| crystal | symmetry | functional | result |
|---|---|---|---|
| Co8Ge | I4/mmm | DFT (PBEsol) | unit-cell volume 190.9 Å³; number of formula units Z 2; volume per atom 10.61 Å³ |
| NaBa2CoN2 | P42/mnm | r2SCAN meta-GGA | volume of the unit cell (Z = 2) 261.1 Å³; volume per atom 21.76 Å³ |
| Hf3Ir3Ge2Sb | P-62m | r2SCAN meta-GGA | unit cell volume 155.7 Å³; number of formula units Z 1; volume per atom 17.30 Å³ |
| RuBiPb | Fdd2 | WC | volume of the unit cell 1171 Å³; number of formula units Z 16; volume per atom 24.39 Å³ |
| Ba3SrZn2P2Sb2 | Pm | r2SCAN meta-GGA | unit cell volume 332.6 Å³; number of formula units Z 1; volume per atom 33.26 Å³ |
| Ba2BO3Br | P321 | DFT (PBEsol) | unit-cell volume 169.2 Å³; number of atoms in the cell 7 |
| KNa5V2O2S6 | P21 | HSE06 hybrid DFT | cell volume (32 atoms) 719.7 Å³ |
| LaYSc2O6 | Fm-3m | MACE-MPA-0 (machine-learned potential) | cell volume V (40 atoms) 529.7 Å³ |